DFT results

formula & space group & functional & remark & result \\
\hline
3R delafossite CuYO$_{2}$ & - & SevenNet-0+D3(BJ) (machine-learned potential) & - & cell volume V (hexagonal axes) 184.9 Å³; number of atoms in the cell 12 \\
Pt$_{8}$CoFe$_{3}$ & P2/m & EAM (force field) & not the ground state & cell volume 162.9 Å³; number of atoms in the cell 12; volume per atom 13.58 Å³ \\
NbGaSr$_{2}$O$_{6}$ & I4/m & PET-OMAD-S (machine-learned potential) & - & unit cell volume 243.3 Å³; number of formula units Z 2 \\
GaScS$_{3}$ & P2$_{1}$/m & r²SCAN+D3(BJ) & - & unit-cell volume (10 atoms) 225.4 Å³; volume per atom 22.54 Å³ \\
Fe$_{2}$Si$_{3}$ & P-4c2 & DFT (r2SCAN) & - & unit cell volume (Z = 4) 234.2 Å³ \\
stannite ZnCu$_{2}$GeSe$_{4}$ & - & DFT (LDA) & - & unit-cell volume (Z = 2) 331.2 Å³; volume per atom 20.70 Å³ \\
AsS$_{2}$ & P2$_{1}$ & r²SCAN+rVV10 & - & volume of the unit cell 544.8 Å³; number of formula units Z 8 \\
ZnCu & P4/nmm & DFT (r2SCAN) & - & conventional cell volume (8 atoms) 100.1 Å³ \\
ZrBr$_{2}$ & P-1 & r²SCAN+rVV10 & - & conventional cell volume 495.9 Å³; number of atoms in the cell 18; volume per atom 27.55 Å³ \\
CsV3O8 & P21/m & r²SCAN+rVV10 & - & cell volume (Z = 2) 340.8 Å³ \\
Rh$_{3}$Sc$_{2}$Si$_{2}$ & Ibam & DFT (r2SCAN) & - & volume of the conventional unit cell (28 atoms) 430.6 Å³; volume per atom 15.38 Å³ \\
CdBaCs$_{2}$As$_{2}$ & C2 & DFT-PBEsol & - & unit-cell volume (Z = 8) 1787 Å³ \\
MoP$_{6}$ & P2/m & DFT-PBE & - & unit cell volume (7 atoms) 117.1 Å³ \\
Bi$_{2}$Te$_{3}$ & R-3m & PET-OMAD-S+D3(BJ) (machine-learned potential) & - & volume of the conventional unit cell (hexagonal axes) 473.2 Å³; number of atoms in the cell 15 \\
NiPd2Te2 & P21/m & DFT (r2SCAN) & - & unit cell volume (10 atoms) 188.2 Å³; volume per atom 18.82 Å³ \\
zincblende ZnSe & - & PET-MAD-S 1.6 (machine-learned potential) & - & volume of the conventional unit cell (8 atoms) 181.8 Å³ \\
ZnAgMgLi & F-43m & DFT (r2SCAN) & - & volume of the unit cell (16 atoms) 258.7 Å³; volume per atom 16.17 Å³ \\
Zn$_{6}$SSe$_{5}$ & Cm & PET-OMAD-S (machine-learned potential) & - & conventional cell volume 523.5 Å³; number of formula units Z 2; volume per atom 21.81 Å³ \\
InSc$_{3}$Y$_{2}$N$_{6}$ & C2/m & DFT-PBE & - & volume of the conventional unit cell 308.3 Å³; number of formula units Z 2; volume per atom 12.85 Å³ \\
GaZr$_{2}$N & C2/m & TM & - & cell volume V (Z = 2) 127.3 Å³ \\
La$_{3}$Ca$_{3}$Sb$_{4}$ & I4mm & DFT (r2SCAN) & - & conventional cell volume 667.2 Å³; number of formula units Z 2 \\
CeTl$_{2}$NaI$_{6}$ & R3 & r²SCAN+U & - & cell volume (hexagonal axes, Z = 3) 1360 Å³ \\
Zn$_{4}$AsPI$_{2}$ & I-4 & HSEsol & - & cell volume 414.6 Å³; number of formula units Z 2; volume per atom 25.91 Å³ \\
B3 MgTe & - & PBE+D3(BJ) & - & unit cell volume 263.5 Å³; number of atoms in the cell 8; volume per atom 32.94 Å³ \\